Calculated properties

r²SCAN+U predicts that Cl4 Cr1 Rb1 (space group P4/mmm, No. 123) has a cell volume (Z = 1) of 173.2 Å³ and a volume per atom of 28.87 Å³.
r2SCAN meta-GGA predicts that As1 Pd1 Sc1 (space group F4̄3m, No. 216) has a volume of the conventional unit cell of 226.4 Å³, a number of formula units Z of 4 and a volume per atom of 18.87 Å³.
DFT (PBE) gives cubic calcium stannate a unit-cell volume of 67.24 Å³ and a number of atoms in the cell of 5.
r2SCAN meta-GGA gives Cr4 Fe9 Mg3 O24 (space group P1, No. 1) a cell volume of 394.4 Å³ and a number of formula units Z of 1.
BEEF-vdW predicts that Bi1 Ga1 Sn2 (space group I4̄2d, No. 122) has a volume of the unit cell of 582.2 Å³ and a number of atoms in the cell of 16.
DFT (PBE) gives gallium nitride (GaN) a volume of the conventional unit cell (Z = 2) of 47.06 Å³ and a volume per atom of 11.77 Å³.
DFT (PBE) predicts that B1 C1 O6 V2 (space group R32, No. 155) has a unit cell volume (hexagonal axes) of 286.2 Å³ and a number of atoms in the cell of 30.
DFT (PBEsol) predicts that La2Al2I (space group P63/mmc) has a unit cell volume of 283.9 Å³ and a number of formula units Z of 2.
r²SCAN0 gives BaEr2CuO5 (space group Pnma) a volume of the unit cell (36 atoms) of 472.7 Å³ and a volume per atom of 13.13 Å³.
DFT (PBE) predicts that zinc tin nitride (ZnSnN₂) (space group P3m1, No. 156) has a unit-cell volume (Z = 1) of 56.38 Å³.
r2SCAN meta-GGA gives HfPdGa2 (space group Pnma) a volume of the unit cell (Z = 4) of 261.4 Å³.
PET-OMat-S (machine-learned potential) gives Al3 N2 P1 (space group I4̄m2, No. 119) a unit cell volume of 161.0 Å³ and a number of atoms in the cell of 12.
r2SCAN meta-GGA gives Hf1 P3 Y2 (space group I4/mmm, No. 139) a volume of the unit cell of 251.3 Å³ and a number of atoms in the cell of 12.
r²SCAN+SOC predicts that Al1 Pd2 (space group I4/mmm, No. 139) has a volume of the unit cell of 86.10 Å³ and a number of formula units Z of 2.
DFT (PBE) gives In4 Sn1 (space group C2/m, No. 12) a cell volume V of 271.0 Å³ and a number of formula units Z of 2.
PET-MAD-S 1.6 (machine-learned potential) predicts that As2 Ga3 P1 (space group Imm2, No. 44) has a cell volume V of 263.1 Å³ and a number of formula units Z of 2.